According to r2SCAN+rVV10, beta-Ag2CdI4 (I-42m, #121) has an εs of 6.4.
At the r2SCAN+rVV10 level, BBa2ClN2 (R-3m, #166) shows an εs of 8.3.
At the r2SCAN+rVV10 level, BKO6Si2 (I41/a, #88) shows an εs of 6.2.
At the DFT (PBE) level, NaO (Immm, #71) (-3.6% biaxial strain in the (010) plane) shows an εs of 4.8.
At the r2SCAN meta-GGA level, K2Ca4USi4O16 (P-1) shows an εs of 8.8.
At the r2SCAN+rVV10 level, MoO2Cl2·H2O (Pmn21, #31) shows an εs of 6.2.
At the DFT (PBE) level, GeO12Si2Sn3 (P2, #3) (at 2.5 GPa) shows an εs of 8.1.
According to DFT (PBEsol), ordered AlP0.5As0.5 (P3m1, #156) (-3% uniaxial strain along [0001], other dimensions held) has an εs of 11.0.